DFT results

trigonal CsFe(SO₄)₂ in No. 147 was studied in r²SCAN+U, where its band gap pressure coefficient equals 35.4 meV/GPa, its calculated volume deformation potential of the band gap aV equals -0.99 eV, its calculated direct-gap volume deformation potential aV equals -0.99 eV, its logarithmic volume derivative of the magnetic moment equals 0.00 and its bulk modulus under hydrostatic loading equals 28.1 GPa.
tetragonal ScMgPd in No. 107 was studied in r2SCAN, where its real dielectric function ε1(633 nm) equals -4.1 and its absorptive part ε2 of the complex permittivity for 633 nm light equals 13.
The (100) surface of TaPtNiCu in I-4m2 (5.7 Å film) was studied in r2SCAN, where its density of states within about 0.2 eV of the Fermi energy equals 0.901 states/eV per atom.
Within r²SCAN+U, Li3CrV4O8 in C2/m is found to have a modulus of elasticity in shear of 95 GPa and an elastic modulus (E) of 237 GPa.
trigonal BaSrCd₂O₂S₂ in No. 156 was studied in r2SCAN, where its number of electrons in occupied 3p states per S atom equals 5.3 and its sulfur 3p band centre (filled states only, valence band top at zero) equals -1.62 eV.
Within r2SCAN, a substitutional Cl impurity at the O site adjacent to a substitutional N impurity at the O site in β-Ga₂O₃ in No. 12 (remark: Cl_O–N_O(+4) may not be converged) is found to have a pair binding energy for Cl_{O} (q = +1) + N_{O} (q = +3) -> (Cl_{O}–N_{O}) (q = +4) (> 0 is attractive) of -1.59 eV.
Within r2SCAN, Ta3Cr in P4/mmm (+2% biaxial strain in the (100) plane, other dimensions held) (remark: without LO-TO splitting) is found to have a maximum zone-center phonon frequency (no LO-TO splitting) of 242 cm⁻¹.
monoclinic Cs₂RbBi₂NbV₂O₁₂ in No. 15 was studied in PBEsol, where its V/N equals 18 A^3/atom.
A (10-10) film of Zr2CoGa3 (about 9 Å thick (on the ordered crystal's own axes), with Si for the outermost Ga) was studied in PBEsol, where its ⟨dNN⟩ equals 2.631 Å, its height difference Δz between the highest and lowest atoms equals 7.473 Å and its nearest-neighbour distance from a substitution site to the rest of the slab equals 2.437 Å.
Within r2SCAN, cubic LiMoRuGa in No. 216 (600 K) is found to have a frequency below which phonons contribute 50% of κL in 100 nm grains of 110 cm⁻¹ and a frequency below which phonons contribute 90% of κL in 100 nm grains of 197 cm⁻¹.
Cu on Ge's site in wurtzite-stannite Cu2HgGeS4 in Pmn21 was studied in HSE06 (remark: further charges may be stable), where its (2-/-) thermodynamic transition level above the valence band edge equals 0.76 eV and its (2-/-) thermodynamic transition level below the conduction band edge equals 0.42 eV.
Y2CrAgC in P4/mmm was studied in r2SCAN, where its distance between the nearest chromium and carbon atoms equals 1.95 Å, its distance between the nearest yttrium and carbon atoms equals 2.51 Å and its distance between the nearest yttrium and silver atoms equals 3.18 Å.
Within r2SCAN, hexagonal HfZrNi₄Al₂ in No. 187 is found to have a bare conduction-electron plasma energy Ep of 4.43 eV, a minimum unscreened plasma energy over polarizations of 3.69 eV, a lowest volume plasmon energy Ep of 15.50 eV, a total solar absorptance of an opaque surface of 48 %, a light transmittance τv of a 10 nm layer of 30 % and a hyperbolic bandwidth of 0.00 eV.
Within r2SCAN, orthorhombic Sr₂MgSnO₅ in No. 36 is found to have a ratio of bulk to shear moduli (K/G) of 1.42, a longitudinal sound velocity vL of 5.03 km/s, a speed of sound (transverse waves) of 3.03 km/s, a vm of 3.36 km/s, a Debye temperature θD of 417 K and a κL,min of 1.1 W m⁻¹ K⁻¹.
Negative charge carriers (e⁻) in orthorhombic C₂H₆KN₄O₄P in No. 43 was studied in HSE06 + spin-orbit coupling (remark: The electrons are so heavy that they may hop rather than move in bands, which the calculation assumes), where its peak relaxation-time-normalized power factor at room temperature equals 9.2 ×10¹⁰ W/(m K² s), its peak relaxation-time-normalized power factor at 600 K equals 12 ×10¹⁰ W/(m K² s) and its peak relaxation-time-normalized power factor at 900 K equals 13 ×10¹⁰ W/(m K² s).
Within r²SCAN+rVV10, CsRbNi12In14 in P-3m1 is found to have a modulus of elasticity in shear of 33 GPa and an elastic modulus (E) of 81 GPa.
monoclinic TlNiSO₄ in No. 11 was studied in r²SCAN+U, where its magnetic moment equals 0.0 Bohr magnetons per atom.
orthorhombic MgZnS₂ in No. 31 was studied in r²SCAN shifted to the HSE06 gap, where its photon energy hν at the 1 per micron onset of direct absorption equals 3.94 eV, its calculated absorption onset relative to the band gap equals 0.04 eV, its photon energy hν at the 10 per micron onset of direct absorption equals 4.83 eV, its 589 nm absorption coefficient due to k-conserving transitions equals 0.00 per μm and its photovoltaic efficiency limit of a 0.5 μm film from direct optical transitions equals 0.1 %.
Within r2SCAN, tetragonal TlGd(PO₄)₂ in No. 119 is found to have a hole effective mass in the ab plane of 2.8 m_e and a c-axis hole effective mass of 10 m_e.
Within MS-B86bl, rhombohedral Cd₄HgTe₅ in No. 160 is found to have an average electron effective mass of 0.03 m_e.
tetragonal Y₂Rh₄Ga₃Al in No. 115 was studied in r2SCAN, where its number of electrons in occupied 4d states per Y atom equals 1.8, its normalized first moment of the occupied Y 4d projected density of states about EF equals -2.69 eV, its number of electrons in occupied 4d states per Rh atom equals 8.4, its normalized first moment of the occupied Rh 4d projected density of states about EF equals -2.63 eV, its number of electrons in occupied 4s states per Ga atom equals 1.1 and its normalized first moment of the occupied Ga 4s projected density of states about EF equals -7.13 eV.
TiTa6W5 in Immm was studied in r2SCAN, where its resistivity × MFP, worst axis equals 9.91 ×10⁻¹⁶ Ω m².
KOs2O6 in P-1 was studied in HSE06, where its maximum magnitude of the atomic-sphere moment μ(Os) equals 0.78 μB.
Within PET-OMat-S (machine-learned potential), monoclinic MoTiSn₂Se₈ in No. 12 is found to have a G_Hill of 15.90 GPa, a Young's modulus E in the Hill approximation of 39.97 GPa, a polycrystalline Poisson's ratio ν (Hill average) of 0.257, a polycrystalline longitudinal sound velocity of 3.023 km/s, an aggregate shear-wave velocity VS of 1.729 km/s and a θD from the mean sound velocity of 192.2 K.